tetragonal Ba₃Sn₄ (P4₂/mnm, #136), Mössbauer hyperfine parameters of 119Sn / r²SCAN / mean isomer shift against CaSnO3 or SnO2 2.14 mm/s